First-principles data

PBEsol run on L12 NiPt3 (Pm-3m) finished: volume of the unit cell (Z = 1) = 55.86 Å³
r2SCAN+rVV10 run on K2NiAs2 (Cmcm) finished: volume of the unit cell (Z = 4) = 513.0 Å³, volume per atom = 25.65 Å³
PBEsol run on AgMg2GaTe4 (I-42m) finished: volume of the unit cell (Z = 2) = 505.1 Å³
PET-OMat-S (machine-learned potential) run on La2AuCuAl6 (P4mm) finished: volume of the unit cell (Z = 1) = 204.1 Å³
r2SCAN+D4 run on Ga4SiO8 (C2/m) finished: volume of the unit cell = 269.4 Å³, number of formula units Z = 2
r2SCAN run on HfRhGe (P-62m) finished: volume of the unit cell = 146.3 Å³, number of atoms in the cell = 9
r2SCAN run on C15 CaPt2 (Fd-3m) finished: volume of the unit cell (24 atoms) = 447.9 Å³
r2SCAN run on ZnGeAs2 (P-4m2) finished: volume of the unit cell (4 atoms) = 90.08 Å³
r2SCAN+rVV10 run on Tl4AgPu3S8 (R-3m) finished: volume of the unit cell (hexagonal axes) = 1228 Å³, number of atoms in the cell = 48
r2SCAN run on Ga2AlN3 (P3m1) finished: volume of the unit cell = 265.4 Å³, number of formula units Z = 4
PBE run on CuAu-ordered InGaP2 finished: volume of the unit cell (4 atoms) = 94.86 Å³, volume per atom = 23.71 Å³
r2SCAN run on KAl2SbO6 (I4/mmm) finished: volume of the unit cell = 402.0 Å³, number of formula units Z = 4
PBEsol run on HfCuGa5 (P4/mmm) finished: volume of the unit cell (Z = 1) = 114.6 Å³
r2SCAN+rVV10 run on CuGe6Te7 (R3) finished: volume of the unit cell (hexagonal axes, 42 atoms) = 1128 Å³
r2SCAN+U run on Ca4CrV3O12 (P-1) finished: volume of the unit cell = 213.8 Å³, number of atoms in the cell = 20, volume per atom = 10.69 Å³
r2SCAN+D4 run on Ge2SeS (P21/m) finished: volume of the unit cell (8 atoms) = 180.7 Å³, volume per atom = 22.59 Å³